Computed values

Formula & Space group & Case & Method & Strain energy [meV atom⁻¹] & Mean biaxial stress (tension positive) [GPa] \\
\hline
BSi$_2$As & No. 122 & -1.5% biaxial strain parallel to (001) & DFT-r2SCAN & 5.584 & -3.740 \\